Calculated properties

trigonal MgSb4Te7 (space group P-3m1); r2SCAN+rVV10; maximum phonon wavenumber 241 cm⁻¹; zone-center wavenumber νLO of the highest longitudinal mode 241 cm⁻¹; average phonon frequency 97 cm⁻¹; Debye temperature ΘD based on the mean phonon frequency ⟨ω⟩ 187 K; largest gap in the phonon spectrum 0 cm⁻¹; phonon zero-point energy EZP 18.1 meV per atom
tetragonal SeSn (space group I4/m); r2SCAN+rVV10; maximum phonon wavenumber 216 cm⁻¹; zone-center wavenumber νLO of the highest longitudinal mode 210 cm⁻¹
gamma-TiCu (space group P4/nmm); r2SCAN; maximum phonon wavenumber 318 cm⁻¹; average phonon frequency 193 cm⁻¹; Debye temperature ΘD based on the mean phonon frequency ⟨ω⟩ 371 K; largest gap in the phonon spectrum 0 cm⁻¹; phonon zero-point energy EZP 35.9 meV per atom; specific heat capacity at constant volume cV (T = 298 K) 0.414 J g⁻¹ K⁻¹; vs expt.: Cu0.5Ti0.5 (alloy, amorphous): Debye temperature 326 K (calorimetric, melt-spun ribbon, from low-temperature T^3 term, pulse calorimetry)
ThRh2 (space group P63/mmc); r2SCAN; maximum phonon wavenumber 157 cm⁻¹; average phonon frequency 101 cm⁻¹; Debye temperature ΘD based on the mean phonon frequency ⟨ω⟩ 193 K; largest gap in the phonon spectrum 0 cm⁻¹; phonon zero-point energy EZP 18.7 meV per atom; specific heat capacity at constant volume cV (T = 298 K) 0.167 J g⁻¹ K⁻¹
hexagonal MoRu3 (space group P63/mmc); r2SCAN; maximum phonon wavenumber 262 cm⁻¹; average phonon frequency 179 cm⁻¹; Debye temperature ΘD based on the mean phonon frequency ⟨ω⟩ 344 K; largest gap in the phonon spectrum 0 cm⁻¹; phonon zero-point energy EZP 33.3 meV per atom; specific heat capacity at constant volume cV (T = 298 K) 0.234 J g⁻¹ K⁻¹
orthorhombic CuS3SrY (space group Pnma); r2SCAN; maximum phonon wavenumber 317 cm⁻¹; zone-center wavenumber νLO of the highest longitudinal mode 317 cm⁻¹; average phonon frequency 181 cm⁻¹; Debye temperature ΘD based on the mean phonon frequency ⟨ω⟩ 347 K; largest gap in the phonon spectrum 13 cm⁻¹; phonon zero-point energy EZP 33.6 meV per atom
monoclinic CeNa2S3 (space group C2/m); r2SCAN; maximum phonon wavenumber 315 cm⁻¹; zone-center wavenumber νLO of the highest longitudinal mode 315 cm⁻¹; average phonon frequency 170 cm⁻¹; Debye temperature ΘD based on the mean phonon frequency ⟨ω⟩ 327 K; largest gap in the phonon spectrum 0 cm⁻¹; phonon zero-point energy EZP 31.7 meV per atom
Cs4Au6S5 (space group P31m); r2SCAN+rVV10; maximum phonon wavenumber 357 cm⁻¹; zone-center wavenumber νLO of the highest longitudinal mode 357 cm⁻¹; average phonon frequency 133 cm⁻¹; Debye temperature ΘD based on the mean phonon frequency ⟨ω⟩ 255 K; largest gap in the phonon spectrum 166 cm⁻¹; phonon zero-point energy EZP 24.7 meV per atom
ThRhSb (space group F-43m); r2SCAN+rVV10; maximum phonon wavenumber 168 cm⁻¹; zone-center wavenumber νLO of the highest longitudinal mode 162 cm⁻¹; average phonon frequency 115 cm⁻¹; Debye temperature ΘD based on the mean phonon frequency ⟨ω⟩ 220 K; largest gap in the phonon spectrum 0 cm⁻¹; phonon zero-point energy EZP 21.4 meV per atom
Cd4TeSe3 (space group Pmm2); r2SCAN+rVV10; maximum phonon wavenumber 201 cm⁻¹; zone-center wavenumber νLO of the highest longitudinal mode 201 cm⁻¹; average phonon frequency 118 cm⁻¹; Debye temperature ΘD based on the mean phonon frequency ⟨ω⟩ 226 K; largest gap in the phonon spectrum 0 cm⁻¹; phonon zero-point energy EZP 21.9 meV per atom
monoclinic KNO2 (space group Cm); r2SCAN; maximum phonon wavenumber 1361 cm⁻¹; zone-center wavenumber νLO of the highest longitudinal mode 1361 cm⁻¹; average phonon frequency 378 cm⁻¹; Debye temperature ΘD based on the mean phonon frequency ⟨ω⟩ 725 K; largest gap in the phonon spectrum 595 cm⁻¹; phonon zero-point energy EZP 70.2 meV per atom
hexagonal InMo3Se3 (space group P63/m); r2SCAN (remark: may be too low, without LO-TO splitting); maximum phonon wavenumber 307 cm⁻¹
SmCdGa (space group P-62m); r2SCAN; maximum phonon wavenumber 181 cm⁻¹; average phonon frequency 114 cm⁻¹; Debye temperature ΘD based on the mean phonon frequency ⟨ω⟩ 218 K; largest gap in the phonon spectrum 0 cm⁻¹; phonon zero-point energy EZP 21.2 meV per atom; specific heat capacity at constant volume cV (T = 298 K) 0.219 J g⁻¹ K⁻¹
Fe2Ge3O8 (space group C2/m); r2SCAN+U; maximum phonon wavenumber 784 cm⁻¹; average phonon frequency 402 cm⁻¹; Debye temperature ΘD based on the mean phonon frequency ⟨ω⟩ 770 K; largest gap in the phonon spectrum 13 cm⁻¹; phonon zero-point energy EZP 74.7 meV per atom; specific heat capacity at constant volume cV (T = 298 K) 0.512 J g⁻¹ K⁻¹
Sr3ZnPdO6 (space group R-3c); r2SCAN; maximum phonon wavenumber 640 cm⁻¹; zone-center wavenumber νLO of the highest longitudinal mode 640 cm⁻¹; average phonon frequency 288 cm⁻¹; Debye temperature ΘD based on the mean phonon frequency ⟨ω⟩ 552 K; largest gap in the phonon spectrum 54 cm⁻¹; phonon zero-point energy EZP 53.5 meV per atom
rhombohedral Ba2N (space group R-3m); r2SCAN+rVV10; maximum phonon wavenumber 349 cm⁻¹; average phonon frequency 133 cm⁻¹; Debye temperature ΘD based on the mean phonon frequency ⟨ω⟩ 255 K; largest gap in the phonon spectrum 25 cm⁻¹; phonon zero-point energy EZP 24.7 meV per atom; specific heat capacity at constant volume cV (T = 298 K) 0.247 J g⁻¹ K⁻¹
Bi3InO6 (space group R-3); r2SCAN; maximum phonon wavenumber 632 cm⁻¹; average phonon frequency 252 cm⁻¹; Debye temperature ΘD based on the mean phonon frequency ⟨ω⟩ 484 K; largest gap in the phonon spectrum 0 cm⁻¹; phonon zero-point energy EZP 46.9 meV per atom; specific heat capacity at constant volume cV (T = 298 K) 0.255 J g⁻¹ K⁻¹
CuP4Se4I (space group Cmce); r2SCAN+rVV10; maximum phonon wavenumber 447 cm⁻¹; average phonon frequency 201 cm⁻¹; Debye temperature ΘD based on the mean phonon frequency ⟨ω⟩ 387 K; largest gap in the phonon spectrum 57 cm⁻¹; phonon zero-point energy EZP 37.5 meV per atom; specific heat capacity at constant volume cV (T = 298 K) 0.356 J g⁻¹ K⁻¹
CuMg4O5 (space group C2/m); r2SCAN; maximum phonon wavenumber 684 cm⁻¹; average phonon frequency 375 cm⁻¹; Debye temperature ΘD based on the mean phonon frequency ⟨ω⟩ 719 K; largest gap in the phonon spectrum 0 cm⁻¹; phonon zero-point energy EZP 69.7 meV per atom; specific heat capacity at constant volume cV (T = 298 K) 0.784 J g⁻¹ K⁻¹
L12 NbZn3 (space group Pm-3m); r2SCAN; maximum phonon wavenumber 252 cm⁻¹; average phonon frequency 166 cm⁻¹; Debye temperature ΘD based on the mean phonon frequency ⟨ω⟩ 318 K; largest gap in the phonon spectrum 0 cm⁻¹; phonon zero-point energy EZP 30.8 meV per atom; specific heat capacity at constant volume cV (T = 298 K) 0.326 J g⁻¹ K⁻¹
tetragonal CoGa5Yb (space group P4/mmm); r2SCAN; maximum phonon wavenumber 257 cm⁻¹; average phonon frequency 151 cm⁻¹; Debye temperature ΘD based on the mean phonon frequency ⟨ω⟩ 290 K; largest gap in the phonon spectrum 0 cm⁻¹; phonon zero-point energy EZP 28.1 meV per atom; specific heat capacity at constant volume cV (T = 298 K) 0.286 J g⁻¹ K⁻¹
monoclinic Na(CH4ON2)Cl·H2O (space group C2); r2SCAN+rVV10; maximum phonon wavenumber 3615 cm⁻¹; zone-center wavenumber νLO of the highest longitudinal mode 3615 cm⁻¹; average phonon frequency 1042 cm⁻¹; Debye temperature ΘD based on the mean phonon frequency ⟨ω⟩ 1999 K; largest gap in the phonon spectrum 1694 cm⁻¹; phonon zero-point energy EZP 193.8 meV per atom
triclinic O9YZr4 (space group P1); r2SCAN; maximum phonon wavenumber 691 cm⁻¹; zone-center wavenumber νLO of the highest longitudinal mode 691 cm⁻¹; average phonon frequency 348 cm⁻¹; Debye temperature ΘD based on the mean phonon frequency ⟨ω⟩ 668 K; largest gap in the phonon spectrum 0 cm⁻¹; phonon zero-point energy EZP 64.8 meV per atom
hexagonal GaInO3 (space group P63/mmc); r2SCAN; maximum phonon wavenumber 677 cm⁻¹; average phonon frequency 357 cm⁻¹; Debye temperature ΘD based on the mean phonon frequency ⟨ω⟩ 686 K; largest gap in the phonon spectrum 0 cm⁻¹; phonon zero-point energy EZP 66.5 meV per atom; specific heat capacity at constant volume cV (T = 298 K) 0.411 J g⁻¹ K⁻¹
orthorhombic Br3CaK (space group Pnma); r2SCAN+rVV10; maximum phonon wavenumber 248 cm⁻¹; zone-center wavenumber νLO of the highest longitudinal mode 248 cm⁻¹; average phonon frequency 108 cm⁻¹; Debye temperature ΘD based on the mean phonon frequency ⟨ω⟩ 207 K; largest gap in the phonon spectrum 35 cm⁻¹; phonon zero-point energy EZP 20.1 meV per atom
monazite O4PPr; r2SCAN; maximum phonon wavenumber 1172 cm⁻¹; zone-center wavenumber νLO of the highest longitudinal mode 1172 cm⁻¹; average phonon frequency 467 cm⁻¹; Debye temperature ΘD based on the mean phonon frequency ⟨ω⟩ 897 K; largest gap in the phonon spectrum 302 cm⁻¹; phonon zero-point energy EZP 86.9 meV per atom
tetragonal EuKNaNbO5 (space group P4/nmm); r2SCAN; maximum phonon wavenumber 844 cm⁻¹; zone-center wavenumber νLO of the highest longitudinal mode 838 cm⁻¹; average phonon frequency 307 cm⁻¹; Debye temperature ΘD based on the mean phonon frequency ⟨ω⟩ 589 K; largest gap in the phonon spectrum 40 cm⁻¹; phonon zero-point energy EZP 57.1 meV per atom
orthorhombic C8H8Cl2N4Zn (space group Ccce); r2SCAN+rVV10; maximum phonon wavenumber 3206 cm⁻¹; average phonon frequency 1028 cm⁻¹; Debye temperature ΘD based on the mean phonon frequency ⟨ω⟩ 1972 K; largest gap in the phonon spectrum 1556 cm⁻¹; phonon zero-point energy EZP 191.1 meV per atom; specific heat capacity at constant volume cV (T = 298 K) 0.814 J g⁻¹ K⁻¹
tetragonal Bi4I2Ru (space group I4/m); r2SCAN+rVV10; maximum phonon wavenumber 274 cm⁻¹; average phonon frequency 91 cm⁻¹; Debye temperature ΘD based on the mean phonon frequency ⟨ω⟩ 175 K; largest gap in the phonon spectrum 40 cm⁻¹; phonon zero-point energy EZP 17.0 meV per atom; specific heat capacity at constant volume cV (T = 298 K) 0.143 J g⁻¹ K⁻¹
monoclinic Al4CuInSe8 (space group C2); r2SCAN; maximum phonon wavenumber 416 cm⁻¹; zone-center wavenumber νLO of the highest longitudinal mode 416 cm⁻¹; average phonon frequency 190 cm⁻¹; Debye temperature ΘD based on the mean phonon frequency ⟨ω⟩ 364 K; largest gap in the phonon spectrum 61 cm⁻¹; phonon zero-point energy EZP 35.3 meV per atom
As2O3 (space group P21); r2SCAN+rVV10; maximum phonon wavenumber 839 cm⁻¹; zone-center wavenumber νLO of the highest longitudinal mode 839 cm⁻¹; average phonon frequency 356 cm⁻¹; Debye temperature ΘD based on the mean phonon frequency ⟨ω⟩ 683 K; largest gap in the phonon spectrum 94 cm⁻¹; phonon zero-point energy EZP 66.2 meV per atom; vs expt.: As2O3 (phase not stated): Debye temperature 140 K (measured at about half the Debye temperature)
orthorhombic CaO3Sn2 (space group Pnma); r2SCAN+rVV10; maximum phonon wavenumber 713 cm⁻¹; zone-center wavenumber νLO of the highest longitudinal mode 713 cm⁻¹; average phonon frequency 275 cm⁻¹; Debye temperature ΘD based on the mean phonon frequency ⟨ω⟩ 527 K; largest gap in the phonon spectrum 0 cm⁻¹; phonon zero-point energy EZP 51.1 meV per atom